{"compound": "Cs3Tb2Te2BrCl4", "space_group": "Pmmn", "method": "r2SCAN+rVV10, without spin-orbit coupling, averaged at 300 K, over all directions", "average hole effective mass [m0]": 0.89}
{"compound": "Al₂MgSe₄", "space_group": "R3̄m", "method": "r2SCAN+rVV10, averaged at 300 K", "average hole effective mass [m0]": 2.18}
{"compound": "Sn₂Ac₂O₇", "space_group": "Fd3̄m", "method": "r2SCAN, without spin-orbit coupling, averaged at 300 K, over all directions", "average hole effective mass [m0]": 2.18}